## monoclinic Cs3KRb2Au3Cl3 (#8)
DFT-PBEsol results
unit cell volume: 946.6 Å³
number of formula units Z: 2

## tetragonal BaSrW2O8 (#82)
DFT-r2SCAN results
unit cell volume: 379.5 Å³
number of formula units Z: 2
volume per atom: 15.81 Å³

## tetragonal CaLa2Cu3 (#123)
DFT-r2SCAN results
unit cell volume: 141.9 Å³
number of formula units Z: 1

## monoclinic Ti3Zn2CuGa6 (#12)
SOGGA11 results
unit cell volume (24 atoms): 380.2 Å³
volume per atom: 15.84 Å³

## cubic Y4Ge3 (#220)
DFT-r2SCAN results
unit cell volume (28 atoms): 692.7 Å³

## marcasite-type RuP2
DFT-PBE results
unit cell volume (Z = 2): 89.36 Å³

## monoclinic SnS2 (#14)
HSE06+D3 results
unit cell volume (12 atoms): 352.2 Å³
volume per atom: 29.35 Å³

## Ni3InSnS2 (R-3m)
DFT-r2SCAN results
unit cell volume (hexagonal axes): 340.4 Å³
number of formula units Z: 3

## monoclinic Ag2CuNiAu4Sn4 (#12)
PET-OMat-S (machine-learned potential) results
unit cell volume (Z = 2): 475.1 Å³

## ZrO2 (P42/nmc)
PET-MAD-S 1.6 (machine-learned potential) results
unit cell volume: 67.83 Å³
number of atoms in the cell: 6

## hexagonal LaNi4Ga6 (#187)
DFT-r2SCAN results
unit cell volume: 165.0 Å³
number of formula units Z: 1
volume per atom: 15.00 Å³

## BiRhTe (P213)
r2SCAN+rVV10 results
unit cell volume: 279.4 Å³
number of atoms in the cell: 12

## tetragonal TiAuIn2 (#123)
DFT-PBEsol results
unit cell volume (4 atoms): 74.84 Å³

## hexagonal Pt2Si (#194)
DFT (LDA) results
unit cell volume (6 atoms): 86.91 Å³
volume per atom: 14.48 Å³

## hexagonal AgInSn2 (#187)
MACE-MPA-0 (machine-learned potential) results
unit cell volume (8 atoms): 216.5 Å³

## orthorhombic NdCoO3 (Pnma)
r2SCAN+U results
unit cell volume: 215.6 Å³
number of atoms in the cell: 20
volume per atom: 10.78 Å³

## orthorhombic ScInO3 (#33)
mBEEF results
unit cell volume: 240.6 Å³
number of formula units Z: 4
volume per atom: 12.03 Å³

## orthorhombic CsCa2BiO5 (#71)
MACE-MPA-0 (machine-learned potential) results
unit cell volume: 303.2 Å³
number of formula units Z: 2

## orthorhombic YScPd (#62)
DFT-r2SCAN results
unit cell volume: 274.7 Å³
number of formula units Z: 4

## rhombohedral Al7N2P3As2 (#160)
DFT-r2SCAN results
unit cell volume (hexagonal axes, Z = 3): 756.7 Å³

## NbWAl (Fmm2)
DFT-PBEsol results
unit cell volume: 584.7 Å³
number of atoms in the cell: 36

## hexagonal TiAl (#187)
LAK results
unit cell volume: 33.81 Å³
number of atoms in the cell: 2

## Pd2CuSn4 (R-3m)
PET-OMAD-S (machine-learned potential) results
unit cell volume (hexagonal axes, Z = 3): 427.9 Å³

## rhombohedral In2Al3As3Sb2 (#160)
DFT-HSE06 results
unit cell volume (hexagonal axes): 824.4 Å³
number of atoms in the cell: 30
volume per atom: 27.48 Å³